Simulation summary

Within r2SCAN+rVV10 shifted to the HSE06 gap, Cs2Se2O5 (Cm, monoclinic) is found to have a refractive index at 589 nm approximately along c* of 1.70, a n (λ = 589 nm, E at 6° to a) of 1.82 and a real part of the refractive index for E ∥ b at 589 nm of 1.85.

Within r2SCAN+rVV10 shifted to the HSE06 gap, RbGeIBr2 (P21/m) is found to have a refractive index at 589 nm approximately along c* of 1.98, a real part of the refractive index for E ∥ b at 589 nm of 2.07 and a n (λ = 589 nm, E at 4° to a) of 2.33.